First-principles data

- Ga6Al2As7Sb (Cm): PBEsol volume of the conventional unit cell 757.1 Å³, number of formula units Z 2
- InTaO4 (indium tantalate) (Cmmm): PBEsol unit cell volume 148.2 Å³, number of formula units Z 2, volume per atom 12.35 Å³